{"formula": "IrP3(100) covered by BaTe(100)", "xc": "r2SCAN+rVV10 with HSE06 band edges", "valence band discontinuity ΔE_v (positive if higher in BaTe) [eV]": -1.17, "conduction band discontinuity ΔE_c (positive if higher in BaTe) [eV]": 0.17}
{"formula": "KZnF3(100) covered by KLuS2(0001), coincidence cell 2", "xc": "r2SCAN+rVV10 with HSE06 band edges", "valence band discontinuity ΔE_v (positive if higher in KLuS2) [eV]": 3.48, "conduction band discontinuity ΔE_c (positive if higher in KLuS2) [eV]": 0.383}
{"formula": "MgO(100) covered by Cu2O(110)", "xc": "r2SCAN+rVV10 with HSE06 band edges", "valence band discontinuity ΔE_v (positive if higher in Cu2O) [eV]": 1.78, "conduction band discontinuity ΔE_c (positive if higher in Cu2O) [eV]": -2.96}
{"formula": "La2Pd2O5(110) covered by YScO3(110)", "xc": "r2SCAN+rVV10 with HSE06 band edges", "valence band discontinuity ΔE_v (positive if higher in YScO3) [eV]": -2.37, "conduction band discontinuity ΔE_c (positive if higher in YScO3) [eV]": 1.08}
{"formula": "AlP(110) covered by SnO2(110)", "xc": "r2SCAN+rVV10 with HSE06 band edges", "valence band discontinuity ΔE_v (positive if higher in SnO2) [eV]": -1.94, "conduction band discontinuity ΔE_c (positive if higher in SnO2) [eV]": -1.35}
{"formula": "Fm-3m CrN(100) on Fm-3m CaSe(100)", "xc": "r2SCAN+rVV10 with HSE06 band edges", "valence band discontinuity ΔE_v (positive if higher in CrN) [eV]": 0.494, "conduction band discontinuity ΔE_c (positive if higher in CrN) [eV]": -0.734}
{"formula": "hexagonal MoTe2(0001) covered by AlN(0001)B, coincidence cell 2", "xc": "r2SCAN+rVV10 with HSE06 band edges", "valence band discontinuity ΔE_v (positive if higher in AlN) [eV]": -0.690, "conduction band discontinuity ΔE_c (positive if higher in AlN) [eV]": 3.75}
{"formula": "F-43m BeSe(110) on P63/mmc MoSe2(0001)", "xc": "r2SCAN+rVV10 with HSE06 band edges", "valence band discontinuity ΔE_v (positive if higher in BeSe) [eV]": -1.09, "conduction band discontinuity ΔE_c (positive if higher in BeSe) [eV]": 0.846}